When GeSbSi6 (space group R3) is calculated with GFN1-xTB (tight binding), the cell volume (hexagonal axes, 24 atoms) is 502.7 Å³.

When Al2Co3Ti3 (space group R32) is calculated with N12, the volume of the conventional unit cell (hexagonal axes, Z = 3) is 314.8 Å³.

We ran LDA on MoSe4W (space group P-6m2) and found that its unit cell volume is 117.3 Å³ and its number of formula units Z is 1.

When PZT 50/50 (space group R3m) is calculated with PBE, the volume of the conventional unit cell (hexagonal axes, 30 atoms) is 415.5 Å³.

We ran r2SCAN on Sc2GaP (space group Cmcm) and found that its conventional cell volume (16 atoms) is 311.5 Å³.

When FeSTeZr6 (space group P-6) is calculated with LDA, the unit cell volume is 167.6 Å³, the number of formula units Z is 1 and the volume per atom is 18.63 Å³.

When Fe5Co2Pt (space group R3m) is calculated with MACE-MPA-0 (machine-learned potential), the cell volume V (hexagonal axes, 24 atoms) is 297.8 Å³ and the volume per atom is 12.41 Å³.

We ran r2SCAN on Al2CoMn (space group R-3m) and found that its unit cell volume (hexagonal axes, 12 atoms) is 158.5 Å³.

We ran r2SCAN+rVV10 on Sr2Ca5Cd2Se3S6 (space group P-3m1) and found that its unit cell volume (18 atoms) is 432.5 Å³.

We ran r2SCAN on O3PaYb (space group Pnma) and found that its unit cell volume is 302.8 Å³ and its number of formula units Z is 4.

When Au4Ba3Sr (space group P3m1) is calculated with HSE06, the unit cell volume is 325.3 Å³ and the number of formula units Z is 1.

When Ba6S8Zr (space group Fm-3m) is calculated with vdW-DF3-opt1, the unit cell volume (60 atoms) is 1929 Å³.